DFT results

Hg₃SSe₂ (P3m1) by GGA-PBEsol -> unit cell volume (Z = 2) 332.0 Å³
Li2MgZn (Fm-3m) by DFT-LDA -> unit cell volume 245.1 Å³, number of formula units Z 4
PdBr₂ (Pnnm) by r2SCAN meta-GGA -> conventional cell volume (6 atoms) 177.8 Å³, volume per atom 29.63 Å³
TaCoNiCu (Pmmm) by GGA-PBEsol -> volume of the unit cell 48.69 Å³, number of formula units Z 1, volume per atom 12.17 Å³
Hf2ZrVZn2Ga2 (C222) by GGA-PBEsol -> conventional cell volume (Z = 2) 264.6 Å³
Hg₂GeTe₄ (I-4) by r2SCAN+SOC -> volume of the unit cell (14 atoms) 468.3 Å³
TcZrS₂Br₂ (Imm2) by r2SCAN meta-GGA -> cell volume V (24 atoms) 549.4 Å³
Ru₇Sm₄Ge₆ (Im-3m) by r2SCAN meta-GGA -> cell volume V (Z = 2) 596.4 Å³, volume per atom 17.54 Å³
SnTiSr₂O₆ (P4/mmm) by SevenNet-l3i5+D3(BJ) (machine-learned potential) -> unit-cell volume 128.2 Å³, number of formula units Z 1
Cs2Hg3Ti2S8 (P-1) by r2SCAN meta-GGA -> volume of the conventional unit cell 434.3 Å³, number of formula units Z 1
Bi₃Y₅O₁₂ (Im-3m) by r2SCAN meta-GGA -> unit cell volume 1261 Å³, number of formula units Z 4
LaAu2GaSi (P4/nmm) by r2SCAN meta-GGA -> cell volume (10 atoms) 201.5 Å³